Pt₄S₃O (I4̄2m) by GGA-PBEsol => average linear CTE at room temperature 4.017 ppm/°C, average Grüneisen parameter at room temperature 0.822, Cp(300 K) 169.52 J/(mol K), entropy S at T = 298.15 K 217.60 J/(mol K)
fluorite-type PtIn₂ by GGA-PBEsol => average linear CTE at room temperature 11.14 ppm/°C, average Grüneisen parameter at room temperature 1.942, Cp(300 K) 75.18 J/(mol K), entropy S at T = 298.15 K 128.40 J/(mol K)
rock-salt SrSe by r²SCAN => average linear CTE at room temperature 13.94 ppm/°C, average Grüneisen parameter at room temperature 1.444, Cp(300 K) 49.36 J/(mol K), entropy S at T = 298.15 K 80.92 J/(mol K)
Y₃TiB₈ (P6/mmm) by r²SCAN => average linear CTE at room temperature 6.387 ppm/°C, average Grüneisen parameter at room temperature 1.350, Cp(300 K) 211.7 J/(mol K), entropy S at T = 298.15 K 171.2 J/(mol K)